{"formula": "Pt₄Pd₆LiAu", "sg": "I4/mmm", "xc": "HSE06", "computed band-gap energy [eV]": 0.00}
{"formula": "Mn₂Ru", "sg": "Cmcm", "xc": "r2SCAN", "electron occupation of the 3d subshell per manganese atom": 5.6, "occupied Mn 3d band centre relative to EF [eV]": -2.97, "electron occupation of the 4d subshell per ruthenium atom": 7.6, "occupied Ru 4d band centre relative to EF [eV]": -2.55}
{"formula": "tetragonal double perovskite Sr2CdWO6", "sg": "I4/m", "case": "at 6 GPa", "xc": "r2SCAN+D3(BJ)-ATM", "average volume per atom [Å³ per atom]": 13.0}
{"formula": "CaC₂ (110)", "sg": "I4/mmm", "xc": "r2SCAN+rVV10", "surface ionisation energy I at the semilocal level [eV]": 5.18, "surface χ (semilocal DFT) [eV]": 3.62}
{"formula": "Sc₅Mg", "sg": "Cm", "xc": "r2SCAN", "C44 [GPa]": 27.0, "C55 [GPa]": 34.2, "C66 [GPa]": 28.3, "C15 [GPa]": -8.2, "C25 [GPa]": 10.4, "C35 [GPa]": 1.6}
{"formula": "TiSnO₄", "sg": "Cmmm", "case": "on the lattice of HfSnO4", "xc": "DD-RSH-CAM", "computed band-gap energy [eV]": 3.82}
{"formula": "NbV₃C₂As₂", "sg": "P3m1", "xc": "r2SCAN", "spectral extent of optical hyperbolicity [eV]": 0.00, "mean ε2 over 800–2500 nm (interband only, no Drude term)": 41}
{"formula": "Mg₂SnGeN₄", "sg": "I4̄", "xc": "r2SCAN", "CBM effective mass [m_e]": 0.21}
{"formula": "Y₂Mn₅Co₁₂", "sg": "R3̄m", "xc": "r2SCAN+DMFT at 600 K with a fixed double counting, paramagnetic, with an assumed rate for phonons", "dc resistivity ρ at T = 600 K (DMFT) [uOhm cm]": 96, "Seebeck coefficient S of the paramagnetic phase at T = 600 K from DMFT [μV/K]": 0.0}
{"formula": "RhPt₂Cu", "sg": "R3̄m", "xc": "r2SCAN", "electric field gradient (EFG) Vzz at rhodium nuclei [×10²¹ V/m²]": -1.71, "rhodium electric field gradient (EFG) asymmetry parameter": 0.00, "electric field gradient (EFG) Vzz at copper nuclei [×10²¹ V/m²]": -2.22, "copper electric field gradient (EFG) asymmetry parameter": 0.00, "magnitude of e²qQ/h at the Cu site [MHz]": 11.8, "frequency of the uppermost Cu NQR line [MHz]": 5.91}
{"formula": "TiCo₆Ge₆", "sg": "P6/mmm", "xc": "r2SCAN+DMFT at 600 K with a fixed double counting", "sensitivity of the electrical resistivity to a factor-of-ten decrease in the assumed scattering rate [%]": 80}
{"formula": "Y4Si2O7S3", "sg": "I41/amd", "case": "Cr on Y's site", "xc": "HSE06", "(+/0) defect level above the top of the valence band [eV]": 0.67, "(+/0) defect level below the bottom of the conduction band [eV]": 2.87, "(0/−) defect level above the top of the valence band [eV]": 1.56, "(0/−) defect level below the bottom of the conduction band [eV]": 1.97}
{"formula": "Ca₂Sc₄Bi₃O₂", "sg": "I4/mmm", "xc": "r2SCAN", "Fermi-level DOS projected onto Ca 3d orbitals (per eV per Ca atom)": 0.12, "Fermi-level DOS projected onto Sc 3d orbitals (per eV per Sc atom)": 0.75, "Fermi-level DOS projected onto Bi 6s orbitals (per eV per Bi atom)": 0.003, "Fermi-level DOS projected onto Bi 6p orbitals (per eV per Bi atom)": 0.047, "Fermi-level DOS projected onto O 2p orbitals (per eV per O atom)": 0.041}
{"formula": "Ba₂Pt₆InGa", "sg": "R3̄m", "xc": "r2SCAN", "total DOS at the Fermi energy calculated with SOC [per eV per atom]": 0.17}
{"formula": "Sc₄Ni₃Rh", "sg": "Pmmm", "xc": "r2SCAN", "C11 [GPa]": 198, "C12 [GPa]": 88.2, "C13 [GPa]": 87.5, "C22 [GPa]": 197, "C23 [GPa]": 87.3, "C33 [GPa]": 195}
{"formula": "Fr₂Pd₃Te₄", "sg": "Fmmm", "xc": "r2SCAN+rVV10", "energy above hull (E_hull) [meV atom⁻¹]": 0.0, "ρ [g/cm^3]": 6.99, "formation energy with SOC [eV per atom]": -0.723}
{"formula": "NaCdIn₂(PO₄)₃", "sg": "C2/c", "xc": "r2SCAN", "pressure coefficient of the band gap dE_g/dP [meV/GPa]": 56.8, "computed derivative of the band gap with respect to ln V [eV]": -5.04, "bulk modulus of elasticity [GPa]": 88.7}
{"formula": "BaSrAgBi", "sg": "F4̄3m", "case": "+2% biaxial strain in the (111) plane", "xc": "r2SCAN", "average volume per atom [Å³ per atom]": 35.8}
{"formula": "Ca₂CdZnSe₄", "sg": "Fmm2", "xc": "r2SCAN", "average volume per atom [Å³ per atom]": 30.3}
{"formula": "Ti₃Ni₂Cu", "sg": "Cmmm", "xc": "r2SCAN", "TN [K]": 122, "magnetic transition temperature (MFA) [K]": 328, "paramagnetic Curie temperature θp [K]": 312, "magnon band width [meV]": 341, "maximum spin-wave velocity [km s⁻¹]": 5.3}
{"formula": "Hf₄Ir₃Zn", "sg": "I4/mmm", "xc": "r2SCAN", "total DOS at the Fermi energy calculated with SOC [per eV per atom]": 0.43, "E_coh with spin-orbit coupling [eV per atom]": 6.41}
{"formula": "Sr₂Zn₂As₃", "sg": "C2/m", "xc": "r2SCAN", "frequency-pressure slope of the highest phonon mode [cm-1/GPa]": 5.5, "Grüneisen parameter of the highest-frequency mode": 1.25, "minimum Grüneisen coefficient of vibrational modes with wavenumbers of at least 50 cm-1": 0.6, "K0 [GPa]": 54}
{"formula": "TaNbZnNi", "sg": "P4mm", "xc": "r2SCAN", "density of electronic states g(E) within roughly 0.2 eV on either side of the Fermi level [states/eV per atom]": 0.794, "average vF [10⁵ m/s]": 3.467, "direction-averaged ωp [eV]": 5.038, "in-plane Drude plasma frequency [eV]": 5.116, "c-axis unscreened plasma energy [eV]": 4.880, "ρ0λ averaged over transport directions [10⁻¹⁶ Ω m²]": 8.948}
{"formula": "Gd₂ZnSb₄", "sg": "P4̄m2", "xc": "r2SCAN+rVV10", "electric field gradient (EFG) Vzz at gadolinium nuclei [×10²¹ V/m²]": 5.26, "gadolinium electric field gradient (EFG) asymmetry parameter": 0.96, "magnitude of e²qQ/h at the Gd site [MHz]": 162, "frequency of the uppermost Gd NQR line [MHz]": 92.3, "electric field gradient (EFG) Vzz at zinc nuclei [×10²¹ V/m²]": 1.06, "zinc electric field gradient (EFG) asymmetry parameter": 0.00}
{"formula": "Na₆Ni₃MnSb₂O₁₂", "sg": "P2", "xc": "HSE06", "computed band-gap energy [eV]": 2.83}
{"formula": "Sc3HfIr4", "sg": "I4/mmm", "xc": "r2SCAN", "color coordinate L*": 73, "redness (a*)": 7, "CIELAB b* (+ yellow, − blue)": 15, "C*": 17}
{"formula": "Mg3Sc2O6", "sg": "R3m", "xc": "PBEsol", "Debye temperature from elastic constants [K]": 608.8}
{"formula": "C14H12F2MgO6", "sg": "P21/c", "xc": "r2SCAN+rVV10", "C11 [GPa]": 34.8, "C12 [GPa]": 9.5, "C13 [GPa]": 19.2, "C22 [GPa]": 26.5, "C23 [GPa]": 17.1, "C33 [GPa]": 27.4}
{"formula": "Sc4ZrNi", "sg": "P4/mmm", "xc": "r2SCAN", "imaginary part of the interband dielectric function at 3 eV": 11, "imaginary part of the interband dielectric function at 5 eV": 6.6}
{"formula": "La₂NiMnO₆", "sg": "R32", "xc": "r2SCAN+U", "computed direct band gap [eV]": 1.13}
{"formula": "CaPtAuIn₂", "sg": "P4/nmm", "xc": "r2SCAN", "E_f [eV per atom]": -0.66}
{"formula": "Ba3Sr2Ga2", "sg": "C2/m", "xc": "r2SCAN", "d ln M/d ln V": 0.31, "bulk modulus of elasticity [GPa]": 14.9}